skutterudite Os4P12Th, temperature: 300 by Boltzmann equation in PET-MAD, on a structure that the potential relaxed and DFT didn't -> mean relative phonon linewidth at room temperature (BTE, machine-learning potential) 0.8 %, four-phonon scattering fraction for heat-carrying phonons at room temperature (BTE, MLIP) 5 %